Crystal; Space group; Method; Result
Y3AlN4; #156; PET-OMAD-S (machine-learned potential); "unit cell volume (Z = 1) 126.3 Å³; volume per atom 15.78 Å³"
Ba2SH2; #139; DFT-r2SCAN; "unit cell volume 229.0 Å³; number of formula units Z 2"